Calculated properties

PuNaCs<sub>2</sub>Br<sub>6</sub> (Fm-3m) | r2SCAN+rVV10 | nearest-neighbour bond length d(Na–Br): 2.83 Å | nearest-neighbour bond length d(Pu–Br): 2.84 Å | nearest-neighbour bond length d(Cs–Br): 4.01 Å